Fe3Al3Si (R-3m) by GGA-PBEsol → volume of the conventional unit cell (hexagonal axes) 260.0 Å³, number of atoms in the cell 21
CsMo3S3 (P63/m) by GGA-PBE → conventional cell volume 349.3 Å³, number of atoms in the cell 14, volume per atom 24.95 Å³
In2ScGaAl4N8 (Cm) by GGA-PBE → conventional cell volume (32 atoms) 401.7 Å³
Ca2CuAgMnO2S2 (I-4m2, No. 119) by PET-OMat-S (machine-learned potential) → unit cell volume (Z = 2) 288.5 Å³
CrNb2O6 (P42/mnm) by r2SCAN+U → volume of the conventional unit cell (Z = 2) 200.9 Å³
Cd5ZnS5Se (P3m1) by r²SCAN → unit cell volume 299.4 Å³, number of formula units Z 1
Pt5Pd3 intermetallic (R-3m, No. 166) by SevenNet-0 (machine-learned potential) → unit cell volume (hexagonal axes, Z = 3) 374.3 Å³
Sr2ZnPAs (Cmc2_1, No. 36) by r²SCAN → volume of the unit cell (20 atoms) 525.1 Å³, volume per atom 26.26 Å³
NaNCSe (R3m, No. 160) by RPBE → conventional cell volume (hexagonal axes) 306.2 Å³, number of formula units Z 3
Sr2CaSn2 intermetallic (P4/mbm, No. 127) by r²SCAN → conventional cell volume (Z = 2) 353.6 Å³
MgZrCo (Cmcm) by r²SCAN → volume of the unit cell (Z = 4) 222.8 Å³
AgCu2SbTe4 (I-42m) by r²SCAN → conventional cell volume 472.8 Å³, number of atoms in the cell 16, volume per atom 29.55 Å³
copper indium aluminum oxide CuIn4AlO8 (F-43m, No. 216) by r²SCAN → volume of the conventional unit cell 701.4 Å³, number of atoms in the cell 56
Ti5IrGa2 intermetallic (I4/mmm, No. 139) by r2SCAN+D3(BJ) → cell volume V (Z = 2) 242.8 Å³
Ag7CuCr8Hf8S32 (Fmm2, No. 42) by r²SCAN → volume of the unit cell 4518 Å³, number of formula units Z 4
aluminum indium nitride AlIn5N6 (P31m, No. 157) by GFN1-xTB (tight binding) → unit cell volume (Z = 1) 197.7 Å³
Sc4CuAg5 intermetallic (Cmmm, No. 65) by SG4 → unit-cell volume (Z = 2) 363.6 Å³, volume per atom 18.18 Å³
strontium iridium arsenide SrIr2As2 (I4/mmm, No. 139) by vdW-DF3-opt2 → cell volume V (10 atoms) 200.7 Å³
Hg3SSe2 (Imm2) by GGA-PBEsol → volume of the conventional unit cell 333.6 Å³, number of atoms in the cell 12
Zr4CuSi4 (C2/m) by r²SCAN → cell volume 305.1 Å³, number of atoms in the cell 18, volume per atom 16.95 Å³
Mg2RuIn intermetallic (Imm2, No. 44) by r²SCAN → unit cell volume (8 atoms) 140.2 Å³
silver niobate (Pm-3m, No. 221) by r2SCAN+rVV10 → unit cell volume (5 atoms) 61.70 Å³
Ir2SiO6 (P-42_1m, No. 113) by r²SCAN → cell volume V (Z = 8) 700.6 Å³
LiTaTeO6 (P-31c, No. 163) by r²SCAN → unit cell volume 189.2 Å³, number of atoms in the cell 18